{"formula": "InMoO3", "sg": "Pc", "xc": "r2SCAN", "density ρ [g/cc]": 6.16, "energy relative to the most stable decomposition products [meV per atom]": 35, "cohesive energy (E_coh) [eV/atom]": 5.16, "electronic density of states at the Fermi level N(EF) [per eV per atom]": 0.10}
{"formula": "Ca3La2Ru2", "sg": "C2/m", "xc": "r2SCAN", "electric field gradient (EFG) Vzz at lanthanum nuclei [×10²¹ V/m²]": -14.6, "quadrupole asymmetry parameter for lanthanum": 0.43, "magnitude of the La quadrupole coupling constant [MHz]": 72.9, "position of the highest-frequency peak in the lanthanum NQR spectrum [MHz]": 15.3, "electric field gradient (EFG) Vzz at ruthenium nuclei [×10²¹ V/m²]": -7.24, "quadrupole asymmetry parameter for ruthenium": 0.71}
{"formula": "cubic Sr2Si", "sg": "Fm-3m", "xc": "r2SCAN", "density ρ [g/cc]": 3.04, "energy relative to the most stable decomposition products [meV per atom]": 6, "cohesive energy (E_coh) [eV/atom]": 3.21}
{"formula": "V3InC", "sg": "Cmcm", "xc": "r2SCAN", "C44 [GPa]": 75.0, "C55 [GPa]": 89.2, "C66 [GPa]": 89.2}
{"formula": "Cd4ZnSe5", "sg": "R3m", "case": "hole transport", "xc": "r²SCAN with spin–orbit coupling", "remark": "The undoped crystal's own electrons and holes change the coefficient by 10 μV/K or more up to 10¹⁸ per cm³ at 900 K, and the second set's often at heavier doping and lower temperature too. Those values hang on the gap, and on giving electrons and holes the same relaxation time. r2SCAN usually makes a gap too narrow. HSE06 gives these bands a gap of 1.45 eV", "maximum S²σ/τ at 300 K [×10¹⁰ W/(m K² s)]": 4.6, "maximum S²σ/τ at 900 K [×10¹⁰ W/(m K² s)]": 35}
{"formula": "KAcTe2", "sg": "R-3m", "xc": "r²SCAN+rVV10", "conduction-band effective mass [mₑ]": 0.49}
{"formula": "RbSn", "sg": "I4_1/acd", "xc": "r2SCAN", "density ρ [g/cc]": 4.00, "energy relative to the most stable decomposition products [meV per atom]": -133, "cohesive energy (E_coh) [eV/atom]": 2.38}
{"formula": "TiTc2Sb", "sg": "Fm-3m", "xc": "the Boltzmann equation for a metal (r²SCAN, scaled by Ziman's formula, with PBEsol's spin-orbit correction)", "Ziman resistivity ρe-ph at T = 77 K (r²SCAN plus SOC correction, if any) [μΩ-cm]": 1.48}
{"formula": "CsBa2F5", "sg": "I4/mmm", "xc": "r2SCAN", "remark": "without LO-TO splitting", "ω_max(Γ) [cm^-1]": 328}
{"formula": "CuAu2F6", "sg": "C2/c", "xc": "r2SCAN", "largest magnetic moment from the spin density integrated over an atomic sphere [Bohr magnetons]": 0.77}
{"formula": "CdPtF6", "sg": "P-31c", "xc": "r2SCAN", "calculated direct band gap [eV]": 2.79, "calculated band gap in the presence of spin-orbit coupling [eV]": 2.56}
{"formula": "Ba6BiSb2As", "sg": "P2_1/c", "xc": "r²SCAN+rVV10", "formation energy per atom [eV/atom]": -1.21}
{"formula": "FeNbF6", "sg": "P-1", "xc": "r²SCAN+U", "calculated Eg [eV]": 0.66}
{"formula": "DyCuW2O8", "sg": "P-1", "case": "hole transport", "xc": "r²SCAN with spin–orbit coupling", "remark": "The undoped crystal's own electrons and holes change the coefficient by 10 μV/K or more up to 10¹⁸ per cm³ at 900 K, and the second set's often at heavier doping and lower temperature too. Those values hang on the gap, and on giving electrons and holes the same relaxation time. r2SCAN usually makes a gap too narrow. In the DFT code and without spin-orbit coupling, HSE06 gives these bands a gap of 2.37 eV", "Seebeck coefficient at 600 K and a carrier concentration of 1e+18 cm⁻³ [μV/K]": 751, "Seebeck coefficient at 600 K and a carrier concentration of 1e+19 cm⁻³ [μV/K]": 552, "Seebeck coefficient at 600 K and a carrier concentration of 1e+20 cm⁻³ [μV/K]": 355, "Seebeck coefficient at 600 K and a carrier concentration of 1e+21 cm⁻³ [μV/K]": 165}
{"formula": "Sc4C3", "sg": "I-43d", "case": "interstitial C", "xc": "r²SCAN with HSE06 band edges", "remark": "further charges may be stable", "zero-phonon line for electron capture in charge state -1 [eV]": 0.86, "reorganization energy for electron capture by the q = -1 defect [eV]": 0.20, "avg. phonon energy (e⁻ capture at q = -1) [meV]": 66, "Huang–Rhys factor (lower bound) for electron capture in the -1 charge state": 3.0, "classical nonradiative multiphonon (NMP) barrier for electron capture in charge state -1 [eV]": 0.55, "emission peak energy for radiative electron capture in charge state -1 [eV]": 0.66}
{"formula": "K2NiF4-type dicalcium germanate", "case": "O interstitial", "xc": "HSE06", "ε(+/2+) − Ev [eV]": 0.12, "Ec − ε(+/2+) [eV]": 4.97, "ε(0/+) − Ev [eV]": 0.51, "Ec − ε(0/+) [eV]": 4.57, "ε(2-/0) − Ev [eV]": 2.83, "Ec − ε(2-/0) [eV]": 2.25}
{"formula": "Sr3Pd2Zn9", "sg": "Immm", "xc": "r2SCAN", "electric field gradient (EFG) Vzz at palladium nuclei [×10²¹ V/m²]": 6.06, "quadrupole asymmetry parameter for palladium": 0.15, "magnitude of the Pd quadrupole coupling constant [MHz]": 96.8, "position of the highest-frequency peak in the palladium NQR spectrum [MHz]": 28.9}
{"formula": "Ir5Si", "sg": "Cmmm", "xc": "PBEsol", "average DOS within approximately ±0.2 eV of the Fermi level [states/eV per atom]": 0.820, "Hill shear modulus [GPa]": 147.4, "VRH Young's modulus [GPa]": 387.4, "polycrystalline Poisson's ratio ν (Hill average)": 0.314, "longitudinal wave speed cL in a polycrystal [km s⁻¹]": 5.233, "aggregate shear-wave velocity VS [km s⁻¹]": 2.723}
{"formula": "TaNiCu", "sg": "P-6m2", "xc": "r2SCAN", "Fermi-level density of states g(EF) in the presence of SOC [per eV per atom]": 0.66, "cohesive energy Ec including the spin-orbit interaction [eV/atom]": 5.42}
{"formula": "BaBi6O4(PO4)4", "sg": "P-1", "case": "(1-10) surface, ending in Bi over O", "xc": "r2SCAN", "calculated surface bandgap Eg [eV]": 3.69}
{"formula": "HfOsCoGa", "sg": "F-43m", "xc": "HSE06", "bulk elastic modulus [GPa]": 218}
{"formula": "Li3Gd(BO3)2", "sg": "P21/c", "case": "at 300 K", "xc": "r2SCAN", "frequency ω at which the normalized cumulative κL of 100 nm grains reaches 50% [cm^-1]": 58, "frequency ω at which the normalized cumulative κL of 100 nm grains reaches 90% [cm^-1]": 175}
{"formula": "InSnF3", "sg": "Cmcm", "xc": "r²SCAN+rVV10 shifted to the HSE06 gap", "calculated absorption threshold measured from the band-gap energy [eV]": 0.22, "photon energy at which the direct absorption coefficient reaches 10 μm⁻¹ [eV]": 2.81, "α_dir(589 nm) [per μm]": 0.00, "ideal solar cell efficiency for a 0.5 μm thick absorber with direct absorption only [%]": 10.9}
{"formula": "SrCu5As2", "sg": "Immm", "xc": "r2SCAN", "unscreened Drude plasma frequency ħω_p [eV]": 4.44, "smallest eigenvalue of the unscreened plasma frequency tensor [eV]": 3.88, "ħω of the lowest plasmon [eV]": 14.80, "opaque-surface solar absorptance α_sol [%]": 50, "daylight transmission at 10 nm thickness [%]": 42, "width of the hyperbolic region [eV]": 0.00}
{"formula": "rutile GeO2", "sg": "P42/mnm", "xc": "r2SCAN", "density ρ [g/cc]": 6.22, "energy relative to the most stable decomposition products [meV per atom]": -472, "cohesive energy (E_coh) [eV/atom]": 5.00, "experimental value": "density = 6.239 g/cm³ (α, tetragonal, 293 K), cohesive energy = 4.9919 eV per atom (tetragonal, 0 K)"}
{"formula": "barium boride (BaB6)", "sg": "Pm-3m", "xc": "r2SCAN", "interband absorption onset energy [eV]": 1.75, "opaque-surface solar absorptance α_sol [%]": 71, "daylight transmission at 10 nm thickness [%]": 55, "mean imaginary dielectric constant ε₂ due to interband transitions at wavelengths of 800 to 2500 nm": 0.04}
{"formula": "ScRhNiIn", "sg": "Imm2", "xc": "PBEsol+DMFT", "maximum dynamically screened moment of a d shell in the paramagnetic state [Bohr magnetons]": 0.121, "maximum instantaneous local moment of a d shell [Bohr magnetons]": 1.155, "effective mass enhancement": 1.230}
{"formula": "Ag5Co2F12", "sg": "C2/m", "xc": "r²SCAN+U shifted to the HSE06 gap", "refractive index n (λ → ∞)": 2.08, "high-frequency relative permittivity": 4.31, "optical constant n at 589 nm": 2.47, "optical anisotropy Δn in the long-wavelength limit": 0.640, "refractive-index anisotropy at 589 nm": 0.563, "photon energy at which the direct absorption coefficient reaches 1 μm⁻¹ [eV]": 1.60}
{"formula": "Mn2Mo3Pt2Ni3", "sg": "P4/mmm", "xc": "v2-sregTM", "calculated Eg [eV]": 0.00}
{"formula": "Cd7Se3Te4", "sg": "R3m", "xc": "revTPSS", "remark": "doubtful: it includes the strain energy of another functional's geometry", "formation energy per atom [eV/atom]": -0.42}
{"formula": "SrCrZr2N4", "sg": "Cmcm", "xc": "r2SCAN", "Bader volume averaged over Sr sites [Å³]": 16.2, "Bader volume averaged over Cr sites [Å³]": 8.8, "Bader volume averaged over Zr sites [Å³]": 11.7, "Bader volume averaged over N sites [Å³]": 14.2}
{"formula": "BiPt3O8", "sg": "P6_3mc", "case": "for T = 300 K", "xc": "r2SCAN", "median mean free path of heat-carrying phonons [nm]": 100, "v_median of heat-carrying phonons [km s⁻¹]": 2.3, "median relaxation time of heat-carrying phonons [ps]": 35}